Formula & Space group & Case & Functional & Remark & Result \\
\hline
hexagonal Cl3NPr4S3 & P6_3mc, No. 186 & 300 K & DFT (r2SCAN) & - & frequency below which phonons contribute 50% of κ_L in 100 nm grains 84 cm-1; frequency below which phonons contribute 90% of κ_L in 100 nm grains 254 cm-1 \\
trigonal sodium lanthanum nickel hydride NaLaNiH6 & P3m1, No. 156 & - & DFT (r2SCAN) & - & magnetic moment at the La site 0.00 μ_B \\
C20H10F10 & P-1 & - & hybrid DFT (HSE06) & - & computed minimum direct energy gap 2.37 eV; computed E_gap with SO coupling 2.37 eV \\
K6Na3GaSb4 & P63/mmc & Sb vacancy, site 2a at 0 0 0, in the growth that favours it most & r2SCAN+rVV10 with HSE06 band edges & further charges may be stable & defect formation energy at the valence band maximum (q = +3) 0.59 eV; defect formation energy at the valence band maximum (q = +2) 0.61 eV; defect formation energy at the valence band maximum (q = +1) 1.30 eV; defect formation energy at the valence band maximum (q = 0) 2.65 eV; defect formation energy at the valence band maximum (q = -3) 7.31 eV \\
Pd4Ag3Zn2 & C2/m & - & DFT (r2SCAN) & - & free-carrier plasma energy without interband screening 6.40 eV; smallest principal Drude plasma energy ħω_p 5.60 eV; −Re(ε)/Im(ε) at a wavelength of 633 nm 0.45; α_s (opaque sample) 33 %; daylight transmission at 10 nm thickness 32 %; hyperbolic spectral bandwidth Δ(ħω) 0.00 eV \\
orthorhombic Zr-Co-Ru compound Zr3Co2Ru & Cmmm, No. 65 & - & DFT (r2SCAN) & - & interband ε_2 at 0.5 eV 37; interband ε_2 at 0.75 eV 21; interband ε_2 at 1 eV 18; interband ε_2 at 1.25 eV 17; interband ε_2 at 1.5 eV 18; interband ε_2 at 2 eV 19 \\
hexagonal Ca-Ga compound CaGa3 & P6_3/mmc, No. 194 & - & DFT (r2SCAN) & - & density of states at the Fermi energy 0.51 per eV per atom \\
orthorhombic AlB3Ga4Sb8 & Pmm2, No. 25 & - & DFT (r2SCAN) & - & atomic volume 25 Å^3/atom \\
rhombohedral barium bismuth oxide Ba3Bi2O8 & R-3m, No. 166 & - & DFT (r2SCAN) & - & modulus of rigidity (G) 21 GPa; modulus of elasticity 56 GPa \\
tetragonal GeLa2Ni4P3 & P4mm, No. 99 & - & DFT (r2SCAN) & - & plasma energy ħω_p 4.01 eV; Fermi-surface rms average of v_F 4.62 ×10⁵ m/s; ρ_0λ product 14.5 ×10⁻¹⁶ Ω m²; minimum plasma energy ħω_p 3.91 eV; ħω_p (max) 4.21 eV; product of resistivity and electron mean free path along the most favourable axis 13.6 ×10⁻¹⁶ Ω m² \\
orthorhombic As2F16MgXe2 & Pbam, No. 55 & - & r2SCAN+rVV10 & - & electron effective mass 5.00 m_0 \\
RbCo2Se3 & Cmcm & - & DFT (r2SCAN) & - & vibrational contribution to the free energy at 50 K 24 meV per atom; vibrational contribution to the free energy at 100 K 18 meV per atom; vibrational contribution to the free energy at 200 K -9 meV per atom; vibrational contribution to the free energy at 298 K -46 meV per atom; vibrational contribution to the free energy at 600 K -205 meV per atom; vibrational contribution to the free energy at 1000 K -475 meV per atom \\
tetragonal potassium tin chloride KSn2Cl5 & I4/mcm, No. 140 & - & r2SCAN+rVV10 & - & stiffness matrix element C11 36.2 GPa; stiffness matrix element C12 13.4 GPa; stiffness matrix element C13 10.4 GPa; stiffness matrix element C33 25.1 GPa; stiffness matrix element C44 10.1 GPa; stiffness matrix element C66 15.3 GPa \\
tetragonal beryllium zinc oxide BeZnO2 & I-42d, No. 122 & +0.5% (100) biaxial strain & PET-OMAD-S+D3(BJ) (machine-learned potential) & - & E_strained − E_unstrained 0.294 meV per atom; mean in-plane stress σ_∥ (positive = tensile) 1.055 GPa \\
La2Au9Zn3 & C222 & - & DFT (r2SCAN) & - & density of states at the Fermi energy 0.35 per eV per atom \\
(101)-oriented tetragonal nickel aluminum germanide Ni5AlGe surface & P4/mmm, No. 123 & - & DFT (r2SCAN) & - & surface energy σ 2.1 J m-2 \\
Nb2Ga0.5Sn0.5C & P6_3/mmc, No. 194 & statistically disordered mixed crystal & DFT (r2SCAN) & - & mean separation between nearest-neighbor niobium and gallium atoms 2.90 Å; mean separation between nearest-neighbor niobium and tin atoms 2.92 Å; average Ga–Ga nearest-neighbor distance 3.13 Å; mean separation between nearest-neighbor gallium and tin atoms 3.19 Å; average Sn–Sn nearest-neighbor distance 3.25 Å \\
hexagonal lutetium yttrium copper germanide LuY3Cu4Ge4 & P6_3mc, No. 186 & - & r2SCAN+rVV10 & - & modulus of rigidity (G) 59 GPa; modulus of elasticity 146 GPa \\
HfTiNb4 & P-1 & - & DFT (r2SCAN) & - & average QTAIM charge of Hf 0.63 e; average QTAIM charge of Ti 0.85 e; average QTAIM charge of Nb -0.37 e \\
triclinic MnC12N4H8Se2Cl2 & P-1, No. 2 & - & hybrid DFT (HSE06) & - & computed bandgap energy 2.7 eV \\
orthorhombic Ag2GeS4Si & Pmn2_1, No. 31 & - & DFT (r2SCAN) & - & NLO coefficient d_powder 11.8 pm/V; largest second-harmonic generation d coefficient for all-parallel polarisations 19.1 pm/V; Miller's rule coefficient Δ 0.047 pm/V \\
monoclinic FeMnOTe & P2_1/m, No. 11 & - & DFT (r2SCAN) & - & mean on-site interatomic force constant (IFC) for Mn 122 N/m; mean on-site interatomic force constant (IFC) for Fe 153 N/m; mean on-site interatomic force constant (IFC) for O 163 N/m; mean on-site interatomic force constant (IFC) for Te 105 N/m \\
tetragonal Cr-Co-Pt compound CrCoPt2 & P4/mmm, No. 123 & - & DFT (r2SCAN) & - & interband ε_2 at 0.75 eV 40; interband ε_2 at 1 eV 39; interband ε_2 at 1.25 eV 38; interband ε_2 at 1.5 eV 43; interband ε_2 at 2 eV 36 \\
hexagonal Sc-Ru-Ga compound ScRuGa & P-62m, No. 189 & - & DFT (r2SCAN) & - & plasma energy ħω_p 2.97 eV; Fermi-surface rms average of v_F 2.93 ×10⁵ m/s; ρ_0λ product 18.1 ×10⁻¹⁶ Ω m²; minimum plasma energy ħω_p 2.91 eV; ħω_p (max) 3.09 eV; product of resistivity and electron mean free path along the most favourable axis 14.8 ×10⁻¹⁶ Ω m² \\
monoclinic zirconium scandium gallium phosphide Zr6ScGa2P3 & C2/m, No. 12 & - & r2SCAN+D3(BJ)-ATM & - & atomic volume 20 Å^3/atom \\
monoclinic Sc-Pt-Cu compound Sc2Pt3Cu4 & C2/m, No. 12 & - & DFT (r2SCAN) & - & density of states at the Fermi energy 0.43 per eV per atom \\
orthorhombic Si2N2O(110) with a tetragonal Li2CN2(101) overlayer & - & - & r2SCAN+rVV10 & - & work of separation 1.83 J m-2; shortest film–substrate distance 1.78 Å; dipole-induced potential shift at the interface -1.44 eV \\
rhombohedral Ba-Ca-Mg compound BaCaMg17 & R3m, No. 160 & - & DFT (r2SCAN) & - & resistivity at 300 K with current parallel to a 28 μΩ·cm; c-axis resistivity at 300 K 24 μΩ·cm \\
Ni2SbTe & Pbcm & - & DFT (r2SCAN) & - & reflection dip wavelength λ_dip 430 nm; R at the reflectance dip 37 % \\
monoclinic La-Ni-Sn compound La3Ni4Sn2 & C2/m, No. 12 & - & DFT (r2SCAN) & - & minimum Ni–Ni interatomic distance 2.48 Å; Ni–Sn nearest-neighbor distance 2.57 Å; La–Ni nearest-neighbor distance 2.75 Å \\
tetragonal Pt-Cu-Al compound PtCuAl6 & P4/mmm, No. 123 & neutral Al-on-Pt antisite defect, calculated in a cell of 32 atoms & DFT (r2SCAN) & - & DOS within ~0.4 eV of E_F 0.294 states/eV per atom \\
monoclinic sodium barium palladium fluoride NaBaPdF6 & C2, No. 5 & - & DFT (r2SCAN) & - & average QTAIM charge of Na 0.90 e; average QTAIM charge of Ba 1.77 e; average QTAIM charge of Pd 1.61 e; average QTAIM charge of F -0.71 e \\